Calculated properties

We ran r²SCAN+rVV10 with HSE06 band edges on BaSnO3(100) with a monoclinic Ga2O3(100) overlayer and found that its valence-band offset (Ga2O3 minus BaSnO3) is -0.722 eV and its conduction-band offset (Ga2O3 minus BaSnO3) is 0.861 eV. When rhombohedral Al2O3(0001) with a CuBr(111)B overlayer, coincidence cell 2 is calculated with r²SCAN+rVV10 with HSE06 band edges, the valence-band offset (CuBr minus Al2O3) is 2.14 eV and the conduction-band offset (CuBr minus Al2O3) is -3.87 eV. When Pm-3m SrZrO3(100) on P42/mnm MgF2(100), fit 2 is calculated with r²SCAN+rVV10 with HSE06 band edges, the valence-band offset (SrZrO3 minus MgF2) is 3.41 eV and the conduction-band offset (SrZrO3 minus MgF2) is -1.37 eV. We ran r²SCAN+rVV10 with HSE06 band edges on Cu2ZnGeS4(110) with a ZnTe(110) overlayer and found that its valence-band offset (ZnTe minus Cu2ZnGeS4) is 0.70 eV and its conduction-band offset (ZnTe minus Cu2ZnGeS4) is 1.07 eV. When BaTe(100) with a SiO2(001) (I-42d) overlayer is calculated with r²SCAN+rVV10 with HSE06 band edges, the valence-band offset (SiO2 minus BaTe) is -4.04 eV and the conduction-band offset (SiO2 minus BaTe) is 1.74 eV. We ran r²SCAN+rVV10 with HSE06 band edges on Fm-3m PbS(100) on P4/nmm BiOF(001) and found that its valence-band offset (PbS minus BiOF) is 3.17 eV and its conduction-band offset (PbS minus BiOF) is -0.595 eV. When SrCaSi(100) with a rhombohedral Ga2O3(10-11) overlayer is calculated with r²SCAN+rVV10 with HSE06 band edges, the valence-band offset (Ga2O3 minus SrCaSi) is -3.83 eV and the conduction-band offset (Ga2O3 minus SrCaSi) is -0.04 eV. When polar orthorhombic ZrO2(110) with a cubic GeTe(110) overlayer is calculated with r²SCAN+rVV10 with HSE06 band edges, the valence-band offset (GeTe minus ZrO2) is 3.60 eV and the conduction-band offset (GeTe minus ZrO2) is -1.62 eV. When cubic PbTiO3(110) with a Li2S(110) overlayer is calculated with r²SCAN+rVV10 with HSE06 band edges, the valence-band offset (Li2S minus PbTiO3) is 0.744 eV and the conduction-band offset (Li2S minus PbTiO3) is 2.36 eV. We ran r²SCAN+rVV10 with HSE06 band edges on cubic CdSe(110) with a polar orthorhombic ZrO2(110) overlayer and found that its valence-band offset (ZrO2 minus CdSe) is -1.99 eV and its conduction-band offset (ZrO2 minus CdSe) is 2.12 eV. We ran r²SCAN+rVV10 with HSE06 band edges on R3m MoS2(0001) on I-42d CuBS2(110) and found that its valence-band offset (MoS2 minus CuBS2) is 0.34 eV and its conduction-band offset (MoS2 minus CuBS2) is -0.98 eV. We ran r²SCAN+rVV10 with HSE06 band edges on MoSe2(0001) with a TlBiTe2(0001) overlayer and found that its valence-band offset (TlBiTe2 minus MoSe2) is 0.916 eV and its conduction-band offset (TlBiTe2 minus MoSe2) is -0.289 eV. We ran r²SCAN+rVV10 with HSE06 band edges on GeSb2Te4(0001) with a PbSe(111) overlayer and found that its valence-band offset (PbSe minus GeSb2Te4) is 0.391 eV and its conduction-band offset (PbSe minus GeSb2Te4) is 0.474 eV. When P3121 GeO2(10-11) on Pn-3m Ag2O(100) is calculated with r²SCAN+rVV10 with HSE06 band edges, the valence-band offset (GeO2 minus Ag2O) is -2.90 eV and the conduction-band offset (GeO2 minus Ag2O) is 1.50 eV. We ran r²SCAN+rVV10 with HSE06 band edges on SrS(100) with a NaTmS2(10-14) overlayer (remark: 4f levels left out) and found that its valence-band offset (NaTmS2 minus SrS) is -0.287 eV and its conduction-band offset (NaTmS2 minus SrS) is -0.537 eV. We ran r²SCAN+rVV10 with HSE06 band edges on NaI(100) with a NaF(100) overlayer and found that its valence-band offset (NaF minus NaI) is -3.33 eV and its conduction-band offset (NaF minus NaI) is 1.04 eV.